Computed values

formula  space group  theory  result
SrCuScS3  Cmcm  r2SCAN  volume of the conventional unit cell 481.2 Å³; number of atoms in the cell 24
HfMoGa  No. 107  HSE06  volume of the conventional unit cell (Z = 2) 103.2 Å³
TiSeS  No. 115  rev-vdW-DF2  volume of the conventional unit cell (Z = 2) 154.1 Å³
NaLaTiO4  I4mm  HSE06  volume of the conventional unit cell 179.1 Å³; number of formula units Z 2